DFT-LDA gives Ru3Ir (space group Pm-3m) (remark: doubtful: it includes the strain energy of another functional's geometry) a mixing energy relative to Ir and Ru in the Fm-3m structure of -67.89 meV per atom.